Calculated properties

TiNbI6 [C2/m]
functional: r2SCAN+U+rVV10 shifted to the HSE06 gap
real part of the refractive index for E ∥ c at 589 nm: 1.47
index of refraction for a-polarized light (589 nm): 2.44
index of refraction along b at a wavelength of 589 nm: 2.46

CaZn(CO3)2 [R-3]
functional: r2SCAN shifted to the HSE06 gap
no(589 nm): 1.76
real part of the refractive index for E ∥ c at 589 nm: 1.57
expt.: refractive index 1.75 (minrecordite, at 589 nm, in the basal plane), refractive index 1.55 (minrecordite, at 589 nm, along c)

C22H16Cl2CuN8O8 [P-1]
functional: r2SCAN+rVV10 shifted to the HSE06 gap
n(589 nm) at 42° from the b axis: 1.53
n at 589 nm along the indicatrix axis 39° from the crystallographic c axis: 1.95
principal refractive index at 589 nm (axis close to the bc-plane normal): 2.09

C16H16O14U [P-1, No. 2]
functional: r2SCAN+rVV10 shifted to the HSE06 gap
refractive index at 589 nm for light polarized at 57° to a: 1.60
n at 589 nm along the indicatrix axis 46° from the crystallographic c axis: 1.91
n(589 nm) at 43° from the b axis: 2.10

FeZr2F11 [Ibam, No. 72]
functional: r2SCAN+U shifted to the HSE06 gap
index of refraction for a-polarized light (589 nm): 1.55
index of refraction along b at a wavelength of 589 nm: 1.58
real part of the refractive index for E ∥ c at 589 nm: 1.58

FeCr2Se4 [C2/m]
functional: r2SCAN shifted to the HSE06 gap
refractive index at 589 nm nearly normal to the ab plane: 4.36
index of refraction along b at a wavelength of 589 nm: 4.58

Y3In5S12 [P21/m]
functional: r2SCAN shifted to the HSE06 gap
n at 589 nm along the indicatrix axis 29° from the crystallographic c axis: 2.78
index of refraction along b at a wavelength of 589 nm: 2.79
refractive index at 589 nm for light polarized at 23° to a: 2.88

RbSbTeO6 [P312, No. 149]
functional: r2SCAN shifted to the HSE06 gap
no(589 nm): 1.75
real part of the refractive index for E ∥ c at 589 nm: 1.69

C7H20ClO2PSi2 [P-1, No. 2]
functional: r2SCAN+rVV10 shifted to the HSE06 gap
refractive index at 589 nm for light polarized at 36° to a: 1.60
n at 589 nm along the indicatrix axis 24° from the crystallographic c axis: 1.63
refractive index n for 589 nm light polarised nearly perpendicular to (010): 1.66

AgHBr [Fmmm]
functional: r2SCAN+rVV10 shifted to the HSE06 gap
index of refraction for a-polarized light (589 nm): 1.99
index of refraction along b at a wavelength of 589 nm: 1.96
real part of the refractive index for E ∥ c at 589 nm: 2.04

NbICl3 [Immm]
functional: r2SCAN+rVV10 shifted to the HSE06 gap
index of refraction for a-polarized light (589 nm): 2.78
index of refraction along b at a wavelength of 589 nm: 2.51
real part of the refractive index for E ∥ c at 589 nm: 2.43

La2IrO6 [P21/c, No. 14]
functional: r2SCAN shifted to the HSE06 gap
refractive index at 589 nm for light polarized at 25° to a: 2.72
index of refraction along b at a wavelength of 589 nm: 2.88
n at 589 nm along the indicatrix axis 58° from the crystallographic c axis: 3.01

ZrMo2O8 [C2/m]
functional: r2SCAN+rVV10 shifted to the HSE06 gap
refractive index at 589 nm for light polarized at 37° to a: 2.13
index of refraction along b at a wavelength of 589 nm: 2.20
n at 589 nm along the indicatrix axis 41° from the crystallographic c axis: 2.24

Li3Tm2ScSe6 [C2/m]
functional: r2SCAN shifted to the HSE06 gap
index of refraction at 589 nm for light polarized perpendicular to the ab-plane: 2.56
index of refraction along b at a wavelength of 589 nm: 2.75
index of refraction for a-polarized light (589 nm): 2.75

Sn3Te2I2 [C2/m, No. 12]
functional: r2SCAN+rVV10 shifted to the HSE06 gap
index of refraction along b at a wavelength of 589 nm: 5.13
n at 589 nm along the indicatrix axis 41° from the crystallographic c axis: 4.60
refractive index at 589 nm for light polarized at 32° to a: 5.82

AcGaZrO5 [C2/c]
functional: r2SCAN shifted to the HSE06 gap
refractive index at 589 nm for light polarized at 14° to a: 1.94
n at 589 nm along the indicatrix axis 35° from the crystallographic c axis: 1.97
index of refraction along b at a wavelength of 589 nm: 1.98